Computed values

1. InAsS3 in Pnma: r2SCAN+rVV10 percent change of axes for 1 percent of volume (a) 0.09, percent change of axes for 1 percent of volume (b) 0.04, percent change of axes for 1 percent of volume (c) 0.87
2. beta-PdBi2: r2SCAN+rVV10 percent change of axes for 1 percent of volume (a) 0.19, percent change of axes for 1 percent of volume (c) 0.62
3. Mn3Ir in P63/mmc: DFT-r2SCAN percent change of axes for 1 percent of volume (a) 0.33, percent change of axes for 1 percent of volume (c) 0.33
4. tetragonal Ti3Cu4 in I4/mmm: DFT-r2SCAN percent change of axes for 1 percent of volume (a) 0.34, percent change of axes for 1 percent of volume (c) 0.33